DFT results

Task: estimate the r2SCAN+rVV10 result for Ruddlesden-Popper Ba2ZrS4(001) on orthorhombic SrCaSn(100).
Answer: work of separation 0.914 J/m², shortest distance across 2.71 Å and interface dipole 0.456 eV

Q: What does r2SCAN+rVV10 give for bcc Na(110) on orthorhombic Ir3Si4(100)?
A: The work of separation is 1.47 J/m², the shortest distance across is 2.81 Å and the contact potential is -1.81 eV.

Task: estimate the r2SCAN+rVV10 result for cubic La2O3(110) on tetragonal InGaP2(112) [zincblende (110)].
Answer: work of separation 1.37 J/m², shortest distance across 1.91 Å and interface dipole -2.98 eV

Q: What does r2SCAN+rVV10 give for orthorhombic AgCu2PS4(010) on monoclinic Nb2O5(001)?
A: The work of separation is 0.50 J/m², the shortest distance across is 1.99 Å and the interface dipole is -0.32 eV.